Computed values

At the r2SCAN level, Ag5Zn4Sn [P4/mmm] shows a Sn-site V_zz of 6.04 ×10²¹ V/m² and an asymmetry parameter of the electric field gradient at Sn of 0.00.

At the r2SCAN+rVV10 level, thorium diantimonide [P4/nmm, #129] shows a Th-site V_zz of 8.19 ×10²¹ V/m², an asymmetry parameter of the electric field gradient at Th of 0.00, a magnitude of the Th quadrupole coupling constant of 616 MHz and a highest nuclear quadrupole resonance frequency of thorium of 185 MHz.

At the r2SCAN+U+rVV10 level, K3CaCr2Cl9 [P-3m1] shows a Ca-site V_zz of -0.52 ×10²¹ V/m², an asymmetry parameter of the electric field gradient at Ca of 0.00, a magnitude of the Ca quadrupole coupling constant of 0.509 MHz, a highest nuclear quadrupole resonance frequency of calcium of 0.109 MHz, a Cr-site V_zz of 0.07 ×10²¹ V/m² and an asymmetry parameter of the electric field gradient at Cr of 0.00.

According to r2SCAN, copper magnesium tin selenide [Pmn2₁, #31] has a Cu-site V_zz of -1.50 ×10²¹ V/m², an asymmetry parameter of the electric field gradient at Cu of 0.57, a magnitude of the Cu quadrupole coupling constant of 7.97 MHz, a highest nuclear quadrupole resonance frequency of copper of 4.19 MHz, a Mg-site V_zz of 0.068 ×10²¹ V/m² and an asymmetry parameter of the electric field gradient at Mg of 0.42.